Calculated properties

DFT-r2SCAN run on lead zirconium oxide PbZr₃O₇ (space group P2₁/m) finished: hole eff. mass (b direction) = 1.2 m_0, a-axis hole mass m_h,a = 2.1 m_0
r2SCAN+rVV10 run on ytterbium(III) bromide (space group R3̄) finished: ab-plane hole mass = 2.1 m_0, hole effective mass along [001] = 4.1 m_0
r2SCAN+U run on Ba₄CaCu₂Fe₄F₂₈ (space group C2) finished: a-axis hole mass m_h,a = 34 m_0
DFT-r2SCAN run on BiCd₂O₂(AsO₄) (space group Cmc2₁) finished: hole effective mass along [001] = 1.7 m_0, hole eff. mass (b direction) = 8.2 m_0, a-axis hole mass m_h,a = 37 m_0
DFT-r2SCAN run on BaSr₂(PO₄)₂ (space group R3̄m) finished: ab-plane hole mass = 6.2 m_0, hole effective mass along [001] = 2.9 m_0
r2SCAN+rVV10 run on Sc₂H₂Br₃Cl (space group P3m1) finished: ab-plane hole mass = 1.8 m_0, hole effective mass along [001] = 0.93 m_0
r2SCAN+rVV10 run on GeSbS (space group Pnna) finished: hole eff. mass (b direction) = 1.4 m_0, hole effective mass along [001] = 1.6 m_0, a-axis hole mass m_h,a = 1.7 m_0
r2SCAN+U+rVV10 run on Mo2OF8 (space group C2/m) finished: effective hole mass along a direction tilted 8° from the c axis = 7.5 m_0, hole eff. mass (b direction) = 44 m_0
r2SCAN+rVV10 run on Sr₄SbNTe (space group Cmcm) finished: hole effective mass along [001] = 0.44 m_0, a-axis hole mass m_h,a = 0.44 m_0, hole eff. mass (b direction) = 1.6 m_0
r2SCAN+rVV10 run on Pr₄N₂Te₃ (space group Pnma) finished: a-axis hole mass m_h,a = 0.23 m_0, hole effective mass along [001] = 2.1 m_0, hole eff. mass (b direction) = 3.0 m_0
r2SCAN+U run on niobium vanadium molybdenum oxide NbVMoO₆ (space group C2/c) finished: hole effective mass along a direction 5° from [101̄] = 2.1 m_0, hole eff. mass (25° from bc-plane normal) = 3.2 m_0, hole eff. mass (b direction) = 4.4 m_0
r2SCAN+rVV10 run on BSe (space group R-3m) finished: ab-plane hole mass = 1.3 m_0, hole effective mass along [001] = 0.25 m_0
r2SCAN+U+rVV10 run on sodium titanium chloride Na₅TiCl₈ (space group Cmmm) finished: hole eff. mass (b direction) = 5.8 m_0, a-axis hole mass m_h,a = 13 m_0
r2SCAN+rVV10 run on barium silver niobium selenide BaAgNbSe₄ (space group P2₁/m) finished: effective mass of holes normal to the (100) plane = 0.88 m_0, hole eff. mass (b direction) = 1.2 m_0, hole effective mass along [001] = 4.0 m_0
DFT-r2SCAN run on orthorhombic CuFe₂S₃ finished: hole effective mass along [001] = 1.3 m_0, a-axis hole mass m_h,a = 1.6 m_0, hole eff. mass (b direction) = 2.1 m_0
DFT-r2SCAN run on zinc beryllium chloride ZnBe₂Cl₆ (space group C2/c) finished: hole eff. mass (9° from bc-plane normal) = 2.0 m_0, hole eff. mass (b direction) = 9.9 m_0, effective hole mass along a direction tilted 9° from the c axis = 12 m_0
r2SCAN+rVV10 run on C₃H₉IN₆O (space group P1̄) finished: hole effective mass along a direction 6° from [111̄] = 16 m_0, hole effective mass at 26 degrees from the crystallographic a direction = 49 m_0
r2SCAN+U+rVV10 run on rubidium iron bromide RbFeBr₄ (space group P2₁/m) finished: hole effective mass at 2 degrees from the crystallographic a direction = 1.5 m_0, hole eff. mass (b direction) = 4.9 m_0, hole effective mass at 2° from the c* axis = 6.4 m_0
DFT-r2SCAN run on SrHfS3 (space group Pmc21) finished: hole effective mass along [001] = 0.56 m_0, hole eff. mass (b direction) = 0.56 m_0, a-axis hole mass m_h,a = 0.59 m_0
DFT-r2SCAN run on zinc rhenium fluoride ZnReF₆ (space group R3̄) finished: hole effective mass along [001] = 19 m_0
DFT-r2SCAN run on YMoN3 (space group Pmc21) finished: hole effective mass along [001] = 0.84 m_0, hole eff. mass (b direction) = 1.1 m_0, a-axis hole mass m_h,a = 2.3 m_0
r2SCAN+U run on LiFeV(PO₄)₂F₂ (space group P1) finished: hole effective mass at 12 degrees from the crystallographic a direction = 19 m_0, hole effective mass at 14° from the c* axis = 43 m_0
r2SCAN+rVV10 run on C₂H₄Ba₂F₂O₆S₂ (space group P2₁/c) finished: hole eff. mass (b direction) = 6.3 m_0, effective hole mass along a direction tilted 2° from the c axis = 7.0 m_0
DFT-r2SCAN run on Na₂Zn(SO₄)₂·4H₂O (space group P2₁/c) finished: hole eff. mass (b direction) = 10 m_0, a-axis hole mass m_h,a = 12 m_0
r2SCAN+rVV10 run on calcium bismuth oxide Ca₄Bi₂O (space group P2₁/m) finished: hole effective mass along a direction 20° from [101] = 0.16 m_0, hole effective mass along [101̄] = 1.0 m_0, hole eff. mass (b direction) = 1.5 m_0
DFT-r2SCAN run on lanthanum silver indium fluoride LaAg₂InF₈ (space group P2/m) finished: hole effective mass along [001] = 4.7 m_0, hole eff. mass (b direction) = 23 m_0
r2SCAN+rVV10 run on rubidium potassium sodium chloride RbK₂NaCl₄ (space group Cmcm) finished: hole effective mass along [001] = 7.0 m_0, a-axis hole mass m_h,a = 19 m_0
DFT-r2SCAN run on potassium beryllium sulfide K₂BeS₂ (space group Ibam) finished: hole effective mass along [001] = 0.96 m_0, hole eff. mass (b direction) = 3.1 m_0, a-axis hole mass m_h,a = 12 m_0
DFT-r2SCAN run on Mg2HfS4 (space group P4122) finished: ab-plane hole mass = 1.5 m_0, hole effective mass along [001] = 1.5 m_0
DFT-r2SCAN run on AlS (space group Pnnm) finished: a-axis hole mass m_h,a = 0.48 m_0, hole eff. mass (b direction) = 1.3 m_0, hole effective mass along [001] = 4.1 m_0
DFT-r2SCAN run on titanium platinum bismuth antimonide Ti₃Pt₄Bi₂Sb₂ (space group I4̄2m) finished: ab-plane hole mass = 0.41 m_0
DFT-r2SCAN run on barium aluminum phosphide BaAl₂P₂ (space group P2₁/m) finished: hole effective mass at 3 degrees from the crystallographic a direction = 0.74 m_0, hole eff. mass (b direction) = 0.79 m_0, hole effective mass at 3° from the c* axis = 9.1 m_0